DFT results

| formula | symmetry | case | functional | remark | result |
|---|---|---|---|---|---|
| Dy2O3 | Ia-3 | interstitial H, in the growth that favours it most | r2SCAN with HSE06 band edges | - | formation energy in the +1 charge state with the Fermi level at the valence band maximum -1.92 eV; formation energy in the -1 charge state with the Fermi level at the valence band maximum 4.72 eV |
| NaTl5Cl6 (sodium thallium chloride) | C2/m | - | r2SCAN+rVV10 | - | effective mass of electrons 0.44 m₀ |
| AgIn5Se8 (silver indium selenide) | P-42m | tin dopant on an indium site, 4m site (0, 0.5, 0.25), most favorable growth conditions for the defect | r2SCAN+rVV10 with HSE06 band edges | - | formation energy with the Fermi level at midgap 0.30 eV |
| CsPdCl3 | Ibam | - | r2SCAN+rVV10 | - | shear modulus μ 7.0 GPa; E-modulus 18.5 GPa; Poisson coefficient 0.32; ρ_calc 3.86 g/cm³; bulk modulus −V(∂P/∂V) 13.5 GPa; A^U 5.3 |
| AuSb2H4F16 | P-1 | - | r2SCAN+rVV10 | - | E_hull 0.0 meV atom⁻¹; cohesion energy 3.44 eV/atom; ρ_calc 4.53 g/cm³; formation energy with SOC -2.004 eV/atom |
| Mo0.25Mn0.75O2 | P42/mnm | random alloy | r2SCAN+U | - | average nearest-neighbor distance d(Mo–O) 1.96 Å; average nearest-neighbor distance d(Mn–O) 1.94 Å |
| stannite Cu2HgGeTe4 | I-42m | (100) surface, 6.1 Å film | GGA-PBEsol | - | calculated E_g 0.4 eV |
| Sb2O2Se | I4/mmm | - | r²SCAN | has imaginary modes | largest imaginary phonon frequency -110 cm^-1 |
| CsRu2O8 (cesium ruthenium oxide) | R-3m | - | r²SCAN | - | lightness (L*) 48; a* 1; yellowness (b*) -9; chroma C* 9 |
| Sr5Si3 contact on silicon(110), with interfacial In | - | - | r2SCAN with HSE06 band edges | this method failed its lab check | n-type Schottky barrier 0.72 eV; p-type Schottky barrier 0.40 eV |
| KTlSr2Br6 (potassium thallium strontium bromide) | R3 | - | r2SCAN+rVV10 | - | formation energy -2.0 eV/atom |
| AgTeF6 | P-31c | - | r²SCAN | metallic, and in good metals electrons carry most of the heat | Pugh's ratio B/G 0.84; compressional wave velocity 2.00 km/s; shear sound velocity 1.36 km/s; average speed of sound 1.48 km/s; Debye temperature θ_D 168 K; minimum lattice thermal conductivity 0.38 W/(m K) |